Calculated properties

Compound  Symmetry  Method  Result
tetragonal SrEuPd4Sn4  No. 99  r2SCAN meta-GGA  unit-cell volume 230.2 Å³; number of formula units Z 1
tetragonal vanadyl molybdate  No. 85  r2SCAN+rVV10  unit-cell volume (Z = 2) 178.4 Å³